DFT results

## Gd1 Lu1 O8 P2 in I-4m2, #119
r2SCAN meta-GGA results
distance to the valence top of the other spin: 0.01 eV